DFT results

Within PET-MAD-S 1.6 (machine-learned potential), NiAs-type VP is found to have a unit-cell volume (Z = 2) of 53.15 Å³. HfZrO₄ (P2₁/c, no. 14) was studied in MACE-MPA-0 (machine-learned potential), where its unit cell volume (12 atoms) equals 156.4 Å³ and its volume per atom equals 13.03 Å³. Ca₂Ir (Cmce, no. 64) was studied in r2SCAN meta-GGA, where its cell volume V equals 643.7 Å³ and its number of formula units Z equals 8. Within r2SCAN meta-GGA, LaNiCuSi2 (P4/nmm) is found to have a unit cell volume (Z = 2) of 165.0 Å³. Within GGA-PBEsol, MoSiGe (P3212) is found to have a unit-cell volume (9 atoms) of 126.1 Å³. Within r2SCAN meta-GGA, Cu₂Zn (I4₁/amd, no. 141) is found to have a unit cell volume of 290.4 Å³, a number of atoms in the cell of 24 and a volume per atom of 12.10 Å³. Within r²SCAN+D3(BJ), La₃Al₁₅Zr₅O₃₇ (Cc, no. 9) (remark: doubtful: the cell isn't fully relaxed) is found to have a unit cell volume (Z = 4) of 2634 Å³ and a volume per atom of 10.98 Å³. Within MACE-MPA-0 (machine-learned potential), chalcostibite CuSbS₂ is found to have a cell volume (Z = 4) of 341.8 Å³. AgNiF₆ (P-1, no. 2) was studied in r²SCAN+U, where its volume of the conventional unit cell (8 atoms) equals 96.08 Å³. Sr₂GeSe₂S₂ (P2₁/m, no. 11) was studied in r²SCAN+rVV10, where its unit cell volume (Z = 2) equals 366.4 Å³. Within GGA-PBEsol, Hf3Sn3N8 (R-3m) is found to have a unit cell volume (hexagonal axes, 42 atoms) of 552.1 Å³ and a volume per atom of 13.14 Å³. Within r2SCAN meta-GGA, SrNi₂Si (Pmmn, no. 59) is found to have a conventional cell volume (8 atoms) of 146.7 Å³. MnTa3(PO4)6 (P1) was studied in r²SCAN+U, where its unit cell volume equals 476.0 Å³ and its number of atoms in the cell equals 34. Mn4IrPt3 (I4/mmm) was studied in GGA-PBE, where its conventional cell volume equals 229.1 Å³ and its number of formula units Z equals 2. Within PET-MAD-S 1.6 (machine-learned potential), TaMo (Pm-3m) is found to have a unit cell volume of 33.58 Å³, a number of formula units Z of 1 and a volume per atom of 16.79 Å³. Within GGA-PBEsol, Cd₄HgSe₅ (P3m1, no. 156) is found to have a volume of the unit cell of 568.5 Å³ and a number of formula units Z of 2.